First-principles data

## Ba₃Sr₂Al₅Sn (#187)
r²SCAN results
E_hull: 45 meV per atom
atomization energy per atom: 3.21 eV per atom
Fermi-level density of states: 0.41 per eV per atom
Sommerfeld constant without mass enhancement: 10.7 mJ/(mol K²)
mass density: 4.04 g/cm3
ΔE_f with SOC: -0.399 eV per atom

## NbS (#187)
PET-OMAD-S (machine-learned potential) results
average linear CTE at 300 K: 8.680 ppm/K
thermodynamic Grüneisen parameter γ_th at 300 K: 1.821
heat capacity C_p at 300 K: 44.90 J/(mol K)
entropy S at T = 298.15 K: 51.60 J/(mol K)

## MgIn₈Sn₂ (#12)
r²SCAN results
atomization energy per atom: 2.45 eV per atom
Fermi-level density of states: 0.37 per eV per atom
Sommerfeld constant without mass enhancement: 9.7 mJ/(mol K²)
mass density: 6.26 g/cm3
ΔE_f with SOC: 0.045 eV per atom

## Tb2SiCl2 (P-3m1)
r2SCAN+rVV10 results
E_hull: 0.0 meV per atom
Fermi-level density of states: 0.07 per eV per atom
Sommerfeld constant without mass enhancement: 0.85 mJ/(mol K²)
mass density: 5.30 g/cm3

## Ag₂CuInS₄ (#5)
PBEsol+DMFT results
Sommerfeld coefficient γ: 17.160 mJ/(mol K²)

## Y₄Ga₂O₉ (#14)
r²SCAN results
heat capacity at constant volume (50 K): 44 J/(mol K)
heat capacity at constant volume (100 K): 126 J/(mol K)
heat capacity at constant volume (200 K): 238 J/(mol K)
heat capacity at constant volume (298 K): 294 J/(mol K)
heat capacity at constant volume (600 K): 350 J/(mol K)
heat capacity at constant volume (1000 K): 364 J/(mol K)

## Rh₃Zn₅ (#139)
r²SCAN results
E_hull: 25 meV per atom
atomization energy per atom: 3.37 eV per atom
Fermi-level density of states: 0.24 per eV per atom
Sommerfeld constant without mass enhancement: 4.48 mJ/(mol K²)
mass density: 9.87 g/cm3

## ScTi₂Ni₂ (#127)
r²SCAN results
E_hull: 105 meV per atom
atomization energy per atom: 4.81 eV per atom
Fermi-level density of states: 0.85 per eV per atom
Sommerfeld constant without mass enhancement: 9.95 mJ/(mol K²)
mass density: 5.63 g/cm3

## LaPdGe (P63/mmc)
PBEsol+DMFT results
Sommerfeld coefficient γ: 7.143 mJ/(mol K²)

## ScNbMnFe (P42/mmc), +1.5% biaxial strain in the (001) plane
PBEsol+DMFT results
Sommerfeld coefficient γ: 19.420 mJ/(mol K²)

## ScNbSi2O8 (I-4m2)
r²SCAN results
phonon entropy S_ph(50 K): 4 J/(mol K)
phonon entropy S_ph(100 K): 25 J/(mol K)
phonon entropy S_ph(200 K): 95 J/(mol K)
phonon entropy S_ph(298 K): 163 J/(mol K)
phonon entropy S_ph(600 K): 326 J/(mol K)
phonon entropy S_ph(1000 K): 467 J/(mol K)

## MgHgSi2P4 (I-4)
PBEsol results
lowest zone-centre optic mode frequency (negative when imaginary): 63.82 1/cm
average linear CTE at 300 K: 3.869 ppm/K
thermodynamic Grüneisen parameter γ_th at 300 K: 0.556
heat capacity C_p at 300 K: 169.28 J/(mol K)
entropy S at T = 298.15 K: 207.12 J/(mol K)